Computed values

LaCu3Ru4O12 in Im-3 / r2SCAN / asymmetry parameter η of the Ru EFG tensor: 0.00 / Ru quadrupolar coupling constant CQ (absolute value): 13.2 MHz / highest zero-field quadrupole resonance frequency of the Ru nuclei: 3.95 MHz / oxygen electric field gradient (Vzz): -8.25 ×10²¹ V/m² / asymmetry parameter η of the O EFG tensor: 0.38 / O quadrupolar coupling constant CQ (absolute value): 5.10 MHz
I4/m Nb5Te4(110)/P-62m Pd2Si(11-21) / r2SCAN+rVV10 / W_sep: 1.37 J/m² / shortest interfacial contact distance: 2.64 angstrom / work function difference (film minus the substrate): -0.98 eV